Computed values

Te$_{17}$Se$_{12}$ (space group P1); r2SCAN+rVV10; formation energy from the elements: 0.11 eV/atom
HgZnSe2 (space group I-42d), Ni on Zn's site, in the growth that favours it most; r2SCAN+rVV10 with HSE06 band edges; energy of formation for net charge +1 with the electron chemical potential at the VBM: 0.26 eV; energy of formation for net charge 0 with the electron chemical potential at the VBM: 0.48 eV; energy of formation for net charge -1 with the electron chemical potential at the VBM: 1.78 eV
iridium silicide Ir$_3$Si$_7$ (space group Im$\bar{3}$m), (110) surface, terminated by IrSi over Si, from the bulk band edges; r2SCAN meta-GGA; surface ionisation energy: 4.91 eV
iridium disulfide (IrS$_2$) (space group Pnma), temp. 600 K; r2SCAN meta-GGA; lattice thermal conductivity along the a axis: 6.1 W/(m K); κ$_{ph}$ ∥ b: 21 W/(m K); c-axis lattice thermal conductivity: 7.1 W/(m K)
calcium chromium niobium oxide Ca$_2$CrNbO$_6$ (space group P2$_1$/c); r2SCAN+U; computed minimum direct energy gap: 2.53 eV
Mg4PtAu (space group R-3m); r2SCAN meta-GGA; computed band-gap energy: 0.00 eV
strontium yttrium cobalt oxide Sr$_3$YCoO$_6$ (space group R$\bar{3}$c); r2SCAN+U; lattice vibrational free energy at 50 K: 56 meV/atom; lattice vibrational free energy at 100 K: 55 meV/atom; lattice vibrational free energy at 200 K: 45 meV/atom; lattice vibrational free energy at 298 K: 27 meV/atom; lattice vibrational free energy at 600 K: -67 meV/atom; lattice vibrational free energy at 1000 K: -248 meV/atom
NaCl-type gadolinium monosulfide; r2SCAN meta-GGA; volume-normalized absorption cross section of a small nanosphere in water (400–700 nm): 58 μm²/μm³; volume-normalized absorption cross section of a small nanosphere in water (700–1350 nm): 5.8 μm²/μm³